* scheelite-type yttrium vanadate (I41/a, #88): r2SCAN cell volume 283.2 Å³, number of atoms in the cell 24
* trigonal ScCu8Ga3 (P3m1, #156): r2SCAN cell volume 160.2 Å³, number of atoms in the cell 12